Computed values

According to PBEsol, ZnAl3 (C2/m) has a unit-cell volume (8 atoms) of 126.1 Å³.

At the vdW-DF3-opt2 level, ThOS (P4/nmm) shows a unit-cell volume of 105.9 Å³ and a number of atoms in the cell of 6.

At the PBEsol level, SnSi$_3$ (No. 156) shows a unit-cell volume of 92.91 Å³, a number of formula units Z of 1 and a volume per atom of 23.23 Å³.

At the r2SCAN level, CoOs$_2$As$_4$P$_2$ (No. 2) shows a unit-cell volume of 282.8 Å³, a number of atoms in the cell of 18 and a volume per atom of 15.71 Å³.

At the r2SCAN level, CaMnCoC2 (I-4m2) shows a unit-cell volume of 119.6 Å³ and a number of formula units Z of 2.

According to HSE12, ordered Ca$_2$Sb$_{0.5}$As$_{0.5}$ (No. 123) has a unit-cell volume of 185.7 Å³ and a number of atoms in the cell of 6.

At the r²SCAN+U+rVV10 level, AlFe2Cl8 (C2/m, monoclinic) shows a unit-cell volume (Z = 2) of 548.0 Å³.

According to MACE-MPA-0+D3(BJ) (machine-learned potential), SnCSi$_2$O$_8$ (No. 143) has a unit-cell volume of 180.3 Å³ and a number of formula units Z of 1.